PBEsol gives AuTlSe₂ (space group C2) a bulk modulus of 20 GPa.

PBEsol gives ordered Mg₀.₂₅Cd₀.₇₅Se (space group P4̄3m) a bulk modulus of 51 GPa.

r²SCAN predicts that Zr3GeN (space group Cmcm) has a bulk modulus of 166 GPa.

PBEsol gives Au₄Ag₂Cd₃ (space group C2/m) a bulk modulus of 117 GPa.

r2SCAN+U predicts that BaMo₂O₂(P₂O₇)₂ (space group P2₁/c) has a bulk modulus of 69 GPa.

r²SCAN predicts that IrSbSe (space group Pmn2₁) has a bulk modulus of 136 GPa.

PBEsol predicts that Ba₅Mg (space group P6̄2m) has a bulk modulus of 9 GPa.

r²SCAN predicts that LiCa₂FeN₂ (space group P4₂/mnm) has a bulk modulus of 77 GPa.